Crystal  Space group  Functional  Result
tetragonal Ti2Ir2Co2ZnGa  P-4m2  r2SCAN  unit-cell volume 107.1 Å³; number of formula units Z 1
triclinic MgBeSn2P2As2  P1  TPSS  volume of the unit cell (8 atoms) 191.2 Å³
Ge2Sb2SeTe4  Cm  r2SCAN  unit cell volume (18 atoms) 562.2 Å³
tetragonal CsSc3Ru2Sn intermetallic  P4/nmm  r2SCAN  unit cell volume (14 atoms) 351.0 Å³
fcc Ni  -  r2SCAN  unit cell volume 42.04 Å³; number of atoms in the cell 4
rhombohedral LiOsO3 (lithium osmium oxide)  R-3c  PBE  unit cell volume (hexagonal axes) 303.3 Å³; number of atoms in the cell 30
hexagonal Ti4SiN3  P6_3/mmc  r2SCAN+rVV10  conventional cell volume 173.3 Å³; number of formula units Z 2
triclinic LaGdI5Br  P1  r2SCAN  volume of the unit cell (Z = 1) 383.8 Å³
cubic CaAlF6 (calcium aluminum fluoride)  Fm-3m  HSE06  conventional cell volume (Z = 4) 530.2 Å³; volume per atom 16.57 Å³
PbSi4C2Ge3  Imm2  HISS  conventional cell volume 354.0 Å³; number of formula units Z 2; volume per atom 17.70 Å³
TiGeSiO6  P2  PET-OMAD-S (machine-learned potential)  unit cell volume 150.1 Å³; number of atoms in the cell 9
hexagonal Sc3Sn3Si2 (scandium tin silicide)  P-62m  PET-OMAD-S (machine-learned potential)  cell volume (Z = 1) 163.9 Å³
orthorhombic TaCoGa2 intermetallic  Cmcm  PBEsol  unit cell volume 222.0 Å³; number of atoms in the cell 16
Sb2O3  P21/m  r2SCAN+D3(BJ)  unit cell volume (20 atoms) 349.2 Å³
trigonal Bi4GeSe7  P-3m1  r2SCAN+D4  unit-cell volume (Z = 1) 338.6 Å³; volume per atom 28.22 Å³
Ru2FeSn  Fm-3m  LDA  unit cell volume 225.5 Å³; number of atoms in the cell 16; volume per atom 14.10 Å³
WC-type NbN  -  PET-MAD-S 1.6 (machine-learned potential)  unit-cell volume (Z = 1) 21.92 Å³
Rh3PtAl4  Pmmm  HSE06  unit cell volume 107.4 Å³; number of formula units Z 1; volume per atom 13.42 Å³
InB2N3  C2/m  rev-vdW-DF2  volume of the unit cell 248.2 Å³; number of atoms in the cell 24
triclinic C20H16Br2CuN8O8  P-1  r2SCAN+rVV10  volume of the unit cell (Z = 1) 563.2 Å³; volume per atom 10.24 Å³
YIr2B2  Fddd  HSE06  cell volume 577.0 Å³; number of atoms in the cell 40
alpha-GeTe  R3m  optB88-vdW  unit cell volume (hexagonal axes, 6 atoms) 179.3 Å³
monoclinic TiSnSe2Te2  P2/m  HSE06+D3(BJ)  unit cell volume 152.1 Å³; number of atoms in the cell 6
tetragonal Sc2MgZrAs4 (scandium magnesium zirconium arsenide)  I4/mmm  BEEF-vdW  cell volume (16 atoms) 336.5 Å³; volume per atom 21.03 Å³